DFT results

| Crystal | Space group | Method | Result |
|---|---|---|---|
| Mg2LiInSe4 | Cm | r2SCAN | unit cell volume (Z = 2) 420.9 Å³ |
| ScBiSe3 | P21/m | PBEsol | unit cell volume 271.0 Å³; number of atoms in the cell 10 |
| NaCuS | F-43m | r2SCAN | volume of the unit cell (Z = 4) 208.5 Å³ |
| TaMnGa2Al4 | P4/mmm | r2SCAN | volume of the unit cell 119.6 Å³; number of formula units Z 1 |
| Sc4GaSnC2 | P-6m2 | r2SCAN | volume of the unit cell 141.8 Å³; number of formula units Z 1 |
| YMn2B2 | I4/mmm | r2SCAN | cell volume (Z = 2) 124.5 Å³ |
| PdAuAl2 | Fm-3m | PBEsol | unit cell volume (Z = 4) 238.4 Å³; volume per atom 14.90 Å³ |
| ZrAuIn | P63/mmc | r2SCAN | conventional cell volume 122.8 Å³; number of formula units Z 2 |
| In2NP | Pmc21 | SevenNet-l3i5+D3(BJ) (machine-learned potential) | unit cell volume 159.4 Å³; number of atoms in the cell 8 |
| bcc Li | - | r2SCAN, at 300 K with vibrations | unit cell volume 43.86 Å³; number of atoms in the cell 2 |
| ZrAs | P63/mmc | r2SCAN | volume of the conventional unit cell (4 atoms) 83.80 Å³; volume per atom 20.95 Å³ |
| Fe2Co4SbSi | R-3m | PBE | unit cell volume (hexagonal axes) 293.8 Å³; number of atoms in the cell 24; volume per atom 12.24 Å³ |
| NbCo2Al | P4/mmm | PET-OMat-S (machine-learned potential) | unit cell volume (4 atoms) 51.70 Å³ |
| SrIrIn2 | Cmcm | r2SCAN | cell volume (16 atoms) 388.1 Å³ |
| Be3SiB2 | P42/nmc | r2SCAN | unit cell volume 102.7 Å³; number of atoms in the cell 12 |
| L12 PdAu3 | Pm-3m | PBEsol | cell volume V (Z = 1) 65.32 Å³ |
| Cd2Zn3Se5 | I-4m2 | HSE06 | volume of the unit cell (20 atoms) 507.5 Å³ |
| Tl2Hg2CdTe4 | Cc | PBEsol | cell volume (Z = 4) 1131 Å³ |
| ZrAg2In | P4mm | r2SCAN | unit cell volume (4 atoms) 78.63 Å³; volume per atom 19.66 Å³ |
| Ti3Pd3Si2Ge | P-6 | r2SCAN | unit cell volume 135.2 Å³; number of formula units Z 1 |
| MnFe2CoB4 | Pm | PBE | conventional cell volume 64.00 Å³; number of atoms in the cell 8 |
| RbGeP | R3m | OFR2 | unit-cell volume (hexagonal axes, 9 atoms) 237.3 Å³ |
| CaIrSn | P4/nmm | AM05 | cell volume (Z = 2) 135.5 Å³ |
| LuBi3O6 | R-3 | r2SCAN | unit cell volume (hexagonal axes) 1013 Å³; number of atoms in the cell 60 |